Simulation summary

r2SCAN+rVV10 with HSE06 band edges run on bilayer with Sb2Te3 on top of WSSe (remark: this method failed a lab check: barrier for holes) finished: VBO (WSSe relative to Sb2Te3) = -0.072 eV
r2SCAN+rVV10 with HSE06 band edges run on bilayer with Sb2Te2Se on top of ZrNBr (remark: this method failed a lab check: barrier for holes) finished: VBO (ZrNBr relative to Sb2Te2Se) = -1.794 eV
r2SCAN+rVV10 with HSE06 band edges run on bilayer with In2Se3-tet on top of HfNI (remark: this method failed a lab check: barrier for holes) finished: VBO (HfNI relative to In2Se3-tet) = 0.249 eV
r2SCAN+rVV10 with HSE06 band edges run on bilayer with ZnPS3 on top of SnS (remark: this method failed a lab check: barrier for holes) finished: VBO (SnS relative to ZnPS3) = 1.69 eV
r2SCAN+rVV10 with HSE06 band edges run on bilayer with BiITe on top of SnS2 (remark: this method failed a lab check: barrier for holes) finished: VBO (SnS2 relative to BiITe) = -1.52 eV
r2SCAN+rVV10 with HSE06 band edges run on bilayer with W0.75Mo0.25Te2 on top of ZrSeS (remark: unreliable, as it has next to no gap; this method failed a lab check: barrier for holes) finished: VBO (ZrSeS relative to W0.75Mo0.25Te2) = -1.28 eV
r2SCAN+rVV10 with HSE06 band edges run on InOBr on ZrS2 (remark: this method failed a lab check: barrier for holes) finished: VBO (ZrS2 relative to InOBr) = 0.954 eV
r2SCAN+rVV10 with HSE06 band edges run on bilayer with PdS2 on top of HfS2 (remark: this method failed a lab check: barrier for holes) finished: VBO (HfS2 relative to PdS2) = -0.636 eV
r2SCAN+rVV10 with HSE06 band edges run on bilayer with WSeS on top of W0.75Mo0.25Se2 (remark: this method failed a lab check: barrier for holes) finished: VBO (W0.75Mo0.25Se2 relative to WSeS) = 0.546 eV
r2SCAN+rVV10 with HSE06 band edges run on bilayer with HfNCl on top of GaGeTe (remark: this method failed a lab check: barrier for holes) finished: VBO (GaGeTe relative to HfNCl) = 2.216 eV
r2SCAN+rVV10 with HSE06 band edges run on bilayer with PbI2 on top of W0.5Mo0.5Te2 (remark: this method failed a lab check: barrier for holes) finished: VBO (W0.5Mo0.5Te2 relative to PbI2) = 1.876 eV